DFT results

* InGaAl2N4 (space group Amm2): PBEsol+D3(BJ) theoretical widest gap near the Fermi level 1.644 eV, theoretical gap between filled and empty levels 1.644 eV
* tetragonal AgPd₇P₂ (space group I4/mmm): r²SCAN bulk modulus 164 GPa
* rhombohedral In₂TbTlCl₆ (space group R3): r²SCAN+rVV10 mean electron mass 1.10 m_e
* monoclinic PuAg₃I₂F₆ (space group C2/m): r²SCAN+U sizes of spin moments (with spin-orbit coupling, Pu) 2.61 μB, net spin moment (with spin-orbit coupling) 2.85 μB per formula unit
* tetragonal Bi₂Nb (space group I4/mcm): r²SCAN+rVV10 absorption of a small sphere in water (400 to 700 nm) 9.6 μm²/μm³, absorption of a small sphere in water (700 to 1350 nm) 4.7 μm²/μm³
* cubic Ga₁₂PdTb₄ (space group Im3̄m): r²SCAN permittivity at 633 nm (ε1) -3.8, permittivity at 633 nm (ε2) 28
* orthorhombic Fe₅Cr (space group Cmmm): r²SCAN energy of formation 0.07 eV/atom
* tetragonal PdRbCsGe₂ (space group P4₂/mcm): r²SCAN+rVV10 density 4.41 g/cm³, energy above competing phases 293 meV/atom, cohesive energy 2.89 eV/atom, states at Fermi level 0.51 per eV per atom
* triclinic Cu₂MnZr₈P₁₂O₄₈ (space group P1̄): r²SCAN+U energy of formation -2.92 eV/atom
* La2YRhO6 (space group P21/c): r²SCAN bulk over shear modulus 2.72, longitudinal sound speed 6.08 km/s, transverse sound speed 3.02 km/s, mean sound speed 3.39 km/s, Debye temperature 421 K, minimum lattice thermal conductivity 1.2 W/(m K)
* tetragonal CoUP₂ (space group P4/nmm), uniaxial strain ∥ [001]: +3%, transverse dimensions constant: PBEsol mean distance to the nearest neighbour 2.473 Å, shortest distance from U to its first shell of neighbours 2.834 Å, longest distance from U to its first shell of neighbours 3.075 Å
* CsCl-type iron monosilicide: LDA volume 10.0 Å³/atom